Simulation summary

We ran r2SCAN+rVV10 with HSE06 band edges on Pbcn BiVO4(010) on Cmcm Ta3N5(110) and found that its valence offset (film less substrate) is -1.73 eV and its conduction offset (film less substrate) is -0.416 eV.
When F4̄3m InSb(110) with a P2/c MgWO₄(010) overlayer is calculated with r2SCAN+rVV10 with HSE06 band edges, the valence offset (film less substrate) is -3.14 eV and the conduction offset (film less substrate) is 1.59 eV.
We ran r2SCAN+rVV10 with HSE06 band edges on R-3m RbNdS2(0001) on P63/mmc WSe2(0001) (remark: 4f levels left out) and found that its valence offset (film less substrate) is 0.767 eV and its conduction offset (film less substrate) is 2.43 eV.
We ran r2SCAN+rVV10 with HSE06 band edges on P21/c La2SiO5(10-1) on Fd-3m Si(100) and found that its valence offset (film less substrate) is -3.43 eV and its conduction offset (film less substrate) is 1.70 eV.
We ran r2SCAN+rVV10 with HSE06 band edges on Fm3̄m MgO(100) with a Cmce KO(010) overlayer and found that its valence offset (film less substrate) is 1.14 eV and its conduction offset (film less substrate) is -1.31 eV.
We ran r2SCAN+rVV10 with HSE06 band edges on Pnma Ca₃AsN(001) with a F4̄3m LiZnP(110) overlayer, lattice match 2 and found that its valence offset (film less substrate) is -0.354 eV and its conduction offset (film less substrate) is -0.132 eV.
When Fm-3m NaI(100) on I-42m Cu2HgSiTe4(001) is calculated with r2SCAN+rVV10 with HSE06 band edges, the valence offset (film less substrate) is -2.06 eV and the conduction offset (film less substrate) is 1.71 eV.
We ran r2SCAN+rVV10 with HSE06 band edges on P4₁2₁2 TeO₂(101) with a Pm3̄m SrZrO₃(100) overlayer and found that its valence offset (film less substrate) is 0.05 eV and its conduction offset (film less substrate) is 0.78 eV.
When I4̄2m Zr₃GeO₈(001) with a C2/c BiVO₄(010) overlayer is calculated with r2SCAN+rVV10 with HSE06 band edges, the valence offset (film less substrate) is 0.80 eV and the conduction offset (film less substrate) is -1.77 eV.
When Ia-3 La2O3(110) on F-43m BP(110) is calculated with r2SCAN+rVV10 with HSE06 band edges, the valence offset (film less substrate) is -1.09 eV and the conduction offset (film less substrate) is 1.87 eV.
We ran r2SCAN+rVV10 with HSE06 band edges on Amm2 BaTiO₃(100) with a Pnnm FeP₂(101) overlayer and found that its valence offset (film less substrate) is 2.01 eV and its conduction offset (film less substrate) is 0.11 eV.
When R3̄c Al₂O₃(0001) with a F4̄3m CdS(111)A overlayer is calculated with r2SCAN+rVV10 with HSE06 band edges, the valence offset (film less substrate) is 1.33 eV and the conduction offset (film less substrate) is -4.75 eV.
We ran r2SCAN+rVV10 with HSE06 band edges on R3̄ La₄Ti₃O₁₂(101̄4) with an I4̄ ZnGa₂Se₄(100) overlayer and found that its valence offset (film less substrate) is 1.72 eV and its conduction offset (film less substrate) is -0.35 eV.
We ran r2SCAN+rVV10 with HSE06 band edges on P2₁/m PbTi₃O₇(001) with a F4̄3m ZnSe(111)A overlayer and found that its valence offset (film less substrate) is 1.50 eV and its conduction offset (film less substrate) is 0.55 eV.
We ran r2SCAN+rVV10 with HSE06 band edges on Pn3̄m SiC₂N₄(100) with a Fd3̄m Ge(100) overlayer, lattice match 2 and found that its valence offset (film less substrate) is 2.30 eV and its conduction offset (film less substrate) is -2.59 eV.
We ran r2SCAN+rVV10 with HSE06 band edges on Pnma Sb2S3(100) on F-43m AlP(110) and found that its valence offset (film less substrate) is -0.20 eV and its conduction offset (film less substrate) is -0.68 eV.